Within HSE06@PBE, Sn2SiS4 [P21/c] (+4.5% uniaxial strain along [010]) is found to have a calculated smallest direct gap of 2.716 eV. Experimentally, unstrained Sn2SiS4 (monoclinic, P21/c) has a band gap of 2.0 eV.
Mn2TlSbTe [I41md] was studied in r²SCAN, where its formation energy equals -0.34 eV/atom.